formula & symmetry & case & theory & binding energy (positive if they attract) (Fermi level at mid-gap) [eV] & binding energy (positive if they attract) (Fermi level at the conduction band's bottom) [eV] & binding energy (positive if they attract) (between neutral defects) [eV] \\
\hline
monoclinic HfO2 & P21/c & Mg on Hf's site next to interstitial Cu & HSE06 & 1.52 & 0.25 & 6.72 \\